Calculated properties

Ca2Rh6GaSnGe2 (P-6m2)
functional: OFR2
remark: doubtful: it includes the strain energy of another functional's geometry
ΔE_mix vs. P-6m2 CaRh3GaGe and P-6m2 CaRh3SnGe: 8.543 meV/atom

Y2MnAlC (P4/mmm, No. 123)
functional: r²SCAN
compression modulus: 88 GPa

La3Y (I4/mmm)
functional: r²SCAN
DOS at the Fermi level: 1.63 per eV per atom

MnC4N6 (P4_2/mnm, No. 136)
functional: r2SCAN and HSE06
ωLO,max: 2342 1/cm

CaZn (Cmcm, No. 63), neutral vacant zinc site (Va_Zn), 24 atoms per supercell
functional: LDA
near-Fermi-level density of states (DOS, window half-width ≈ 0.4 eV): 0.803 states/eV per atom

Sn2PtSe6 (C2/m, No. 12), +1% (001) biaxial strain
functional: r2SCAN+rVV10
average volume per atom: 25.0 Å³/atom

LaRhSi (P213)
functional: r²SCAN
superconducting Tc (mu* = 0.10): 0.00 K
superconducting Tc (mu* = 0.16): 0.00 K

alpha-Si3N4 (P31c, No. 159), tantalum interstitial (Ta_i)
functional: r2SCAN with HSE06 band edges
remark: further charges may be stable
E_ZPL (electron capture, initial charge +2): 3.37 eV
dFC (electron capture, initial charge state +2): 0.53 eV
average phonon energy for electron capture in charge state +2: 82 meV
Huang–Rhys factor (lower bound) for electron capture in the +2 charge state: 6.5
classical CC-diagram barrier to nonradiative electron trapping by a defect of charge +2: 3.82 eV
luminescence peak if a centre of charge +2 captures an electron radiatively: 2.84 eV

V4C3As (P6_3/mmc, No. 194)
functional: r²SCAN
ħω_p (intraband, unscreened): 3.18 eV
lowest bulk plasmon energy: 12.99 eV
−ε′/ε″ (633 nm): 0.27
solar absorptance of an opaque sample: 39 %
fraction of daylight transmitted by a 10-nm-thick film: 25 %
hyperbolic bandwidth: 0.00 eV

InGeS3 (P-31m, No. 162), neutral vacant sulfur site (Va_S), S-rich chemical potentials
functional: r2SCAN+rVV10
unrelaxed E_form: 2.52 eV
change in net magnetisation: 0.0 μB

Ga2TeSe2 (Cc)
functional: r2SCAN and r2SCAN+rVV10
remark: signs depend on the cell's orientation
electronic contribution to the Pockels coefficient r33: 3.33 pm/V
electronic contribution to the Pockels coefficient r13: -1.42 pm/V
electronic contribution to the Pockels coefficient r11: 1.39 pm/V
electronic contribution to the Pockels coefficient r51: -1.33 pm/V
electronic contribution to the Pockels coefficient r42: -1.25 pm/V
electronic contribution to the Pockels coefficient r23: -1.33 pm/V

Ca2Au6Sn (P-3m1, No. 164)
functional: r²SCAN
modulus of rigidity: 15.9 GPa
Young's modulus E: 44.9 GPa
Poisson's ratio (μ): 0.41
ρ_calc: 11.8 g/cm3
incompressibility K: 87.1 GPa
universal elastic anisotropy index: 3.9

ScTaCo2Bi2 (I-42d, No. 122)
functional: GGA-PBEsol
modulus of rigidity: 69 GPa
Young's modulus E: 177 GPa

Ca2AuAs (R3m, No. 160)
functional: GGA-PBEsol
remark: without LO-TO splitting
highest Γ-point phonon frequency: 229 1/cm

RbZrS2F (P2_1/m, No. 11), evaluated at temperature T = 300 K
functional: r2SCAN+rVV10
median group velocity of heat-carrying phonons along the direction of lowest thermal conductivity: 1.4 km s⁻¹
τ_median of heat carriers along the axis of smallest κ: 6.5 ps

SrGa4Se7 (Pmn21)
functional: r2SCAN+rVV10
E_hull: 43 meV/atom
crystal binding energy relative to isolated atoms: 3.72 eV/atom
ρ_calc: 4.89 g/cm3

film of R-3m Sr3V2O8 (01-12) on Cmc2_1 BaZnF4 (110)
functional: r2SCAN+rVV10
interfacial work of separation: 1.44 J/m^2
shortest distance across the interface: 1.96 Å
interface dipole: 1.16 eV

Ag2GaBO4 (I-4, No. 82), substitutional cobalt impurity at the gallium site (Co_Ga)
functional: DD-RSH-CAM
(-/0) CTL above the VBM: 2.40 eV
(-/0) CTL below the CBM: 0.81 eV

C3H11N6O3PS2 (P-1, No. 2)
functional: r2SCAN + spin-orbit coupling
r²SCAN energy gap with spin-orbit interaction: 3.91 eV

RbAgTiCl6 (P312, No. 149)
functional: r2SCAN+rVV10
energy separation between the two highest valence bands: 0.00 eV

W2TeSe3 (Pm, No. 6)
functional: r2SCAN+rVV10
DOS at the Fermi level (SOC included): 0.08 per eV per atom

Ga2HfS4 (P3m1), temperature: 300
functional: Boltzmann equation in r2SCAN+rVV10
mean κ_lat at T = 300 K obtained by solving the phonon Boltzmann equation with r2SCAN force constants: 17.99 W/(m K)
lowest principal lattice thermal conductivity at 300 K from the phonon Boltzmann equation with r2SCAN force constants: 0.97 W/(m K)
lattice thermal conductivity anisotropy κ_max/κ_min at 300 K (dispersion-corrected r2SCAN): 27.3
mean fractional phonon linewidth ⟨Γ/ω⟩ at T = 300 K from vdW-corrected r²SCAN: 1.9 %
r2SCAN BTE coherent share of κ_lat at 300 K: 0.00 %

SrRh2O6 (P-31m), neutral Sr interstitial, 27-atom cell
functional: MS-B86bl
near-Fermi-level density of states (DOS, window half-width ≈ 0.4 eV): 0.518 states/eV per atom
spin polarization near EF: -30.23 %
total spin magnetic moment of the cell: 9.832 μB
largest local spin magnetic moment μ_spin: 0.854 μB

Pr2(CN2)3 (C2/m, No. 12)
functional: r2SCAN shifted to the HSE06 gap
index of refraction along b at a wavelength of 589 nm: 1.81
n (λ = 589 nm, E at 3° to a): 1.86
n(589 nm) nearly ⊥ ab: 2.62

Ni9Ga2Ge (P4/mmm, No. 123)
functional: r²SCAN
shortest Ni–Ga bond length: 2.50 Å
shortest Ni–Ge bond length: 2.50 Å
nearest-neighbour spacing d(Ni–Ni): 2.50 Å

Na2ScSbTe4 (P2/m, No. 10)
functional: GGA-PBEsol
remark: doubtful
static dielectric constant: 27.3

CoIrPt4Al8 (C2/m, No. 12), -1.6% (010) biaxial strain
functional: PET-OMAD-S (machine-learned potential)
average volume per atom: 14.5 Å³/atom

Ba3Ru2TaO9 (P6_3/mmc, No. 194)
functional: r2SCAN, from the Fermi surface
direction-averaged plasma frequency: 0.76 eV

Li7TaO6 (R3, No. 146), antisite tantalum on the lithium sublattice (Ta_Li), at (0, 0, 0), Wyckoff 3a
functional: r2SCAN with HSE06 band edges
number of unpaired electrons (q = +4): 0.00
number of unpaired electrons (q = +3): 1
number of unpaired electrons (q = +2): 0.00
number of unpaired electrons (q = +1): 1
number of unpaired electrons (q = 0): 0.00
number of unpaired electrons (q = -1): 1

ScMg6Ag (P4/mmm, No. 123)
functional: r²SCAN
worst-axis resistivity scaling figure of merit ρ0 × λ: 20.2 ×10⁻¹⁶ Ω m²

BaAg2GeSeS3 (Cm, No. 8)
functional: HSE06 + spin-orbit coupling
intrinsic Seebeck coefficient along the direction of highest electrical conductivity at 900 K: -321 μV K⁻¹
intrinsic Seebeck coefficient along the second most conductive axis at 900 K: -346 μV K⁻¹
undoped Seebeck coefficient along the third-best conducting direction at 900 K: -404 μV K⁻¹

CaIr2P2 (P3_221, No. 154)
functional: r²SCAN
highest lattice vibrational frequency: 546 1/cm
average phonon wavenumber: 234 1/cm
Debye temperature from the first moment of the phonon density of states: 448 K
largest gap in the phonon spectrum: 85 1/cm
ZPVE: 43.4 meV/atom
constant-volume specific heat capacity at 298 K: 0.225 kJ/(kg K)